First-principles data

half-Heusler ScPtSb, (100)-oriented surface, Pt-terminated, with ScSb beneath and, on the other side, ScSb-terminated, with Pt beneath by r²SCAN → mean surface excess energy per unit area 1.52 J/m², average isotropic surface stress (positive = tensile) 0.4 N/m
AuAlS2 (space group Cc) by r2SCAN shifted to the HSE06 gap → refractive index in the long-wavelength limit 2.47, electronic contribution to the dielectric constant 6.12, refractive index at a wavelength of 589 nm 2.63, static electronic birefringence 0.103, optical birefringence at 589 nm 0.102, direct absorption edge (α = 1 μm⁻¹) 3.00 eV
CuAlSn2 (space group P21) by r²SCAN → average volume per atom 24.3 Å³/atom
orthorhombic CaLaNiCu (space group #38), uniaxially strained by -3% along [001] by GGA-PBEsol → lowest optical-branch frequency at the BZ center (negative for an imaginary mode) 84.31 cm-1